Calculated properties

With r2SCAN+U, we obtain for BCr₃O₆ (space group Pnma, #62) a m*_DOS (electrons) of 17 m0, a CB effective density of states at 300 K of 1.8e+21 per cm³, a separation between the lowest conduction band and the next one of the same spin of 0.00 eV, a hole effective mass of 24 m0, a hole DOS effective mass of 19 m0 and a NV (300 K) of 2e+21 per cm³.
With r2SCAN, we obtain for AuLi₃Mg₂O₆ (space group C2/m, #12) a m*_DOS (electrons) of 3.3 m0, a CB effective density of states at 300 K of 1.5e+20 per cm³, an energy offset of the second conduction band from the first of 0.21 eV, a hole effective mass of 2.6 m0, a hole DOS effective mass of 5.8 m0 and a NV (300 K) of 3.5e+20 per cm³.
Calculations on Cl₂Fe₂O₅Sr₃ (space group I4/mmm, #139) with r2SCAN+U yield a m*_DOS (electrons) of 33 m0, a CB effective density of states at 300 K of 4.7e+21 per cm³, a separation between the lowest conduction band and the next one of the same spin of 0.00 eV, a hole effective mass of 1.0 m0, a hole DOS effective mass of 4.3 m0 and a NV (300 K) of 2.3e+20 per cm³.
Calculations on MgMn2S4 (space group Imma) with r2SCAN yield a m*_DOS (electrons) of 1.4 m0, a CB effective density of states at 300 K of 4e+19 per cm³, a separation between the lowest conduction band and the next one of the same spin of 0.00 eV, a hole effective mass of 1.0 m0, a hole DOS effective mass of 1.6 m0 and a NV (300 K) of 5.2e+19 per cm³.
With r2SCAN+rVV10, we obtain for Fr₂S₃Ti (space group Cmcm, #63) a m*_DOS (electrons) of 3.7 m0, a CB effective density of states at 300 K of 1.8e+20 per cm³, an energy offset of the second conduction band from the first of 0.67 eV, a hole effective mass of 1.0 m0, a hole DOS effective mass of 4.1 m0 and a NV (300 K) of 2e+20 per cm³.
With r2SCAN+rVV10, we obtain for C₁₉H₁₀BrCl₃O (space group P1̄, #2) a m*_DOS (electrons) of 4.6 m0, a CB effective density of states at 300 K of 2.5e+20 per cm³, an energy offset of the second conduction band from the first of 0.09 eV, a hole effective mass of 3.9 m0, a hole DOS effective mass of 3.7 m0 and a NV (300 K) of 1.8e+20 per cm³.
With r2SCAN, we obtain for Na10O3Cl4 (space group I4/mmm) a m*_DOS (electrons) of 0.40 m0, a CB effective density of states at 300 K of 6.3e+18 per cm³, an energy offset of the second conduction band from the first of 0.62 eV, a hole effective mass of 6.7 m0, a hole DOS effective mass of 10 m0 and a NV (300 K) of 8.1e+20 per cm³.
With r2SCAN, we obtain for La₃NbO₇ (space group C222₁, #20) a m*_DOS (electrons) of 3.7 m0, a CB effective density of states at 300 K of 1.8e+20 per cm³, an energy offset of the second conduction band from the first of 0.01 eV, a hole effective mass of 2.4 m0, a hole DOS effective mass of 4.0 m0 and a NV (300 K) of 2e+20 per cm³.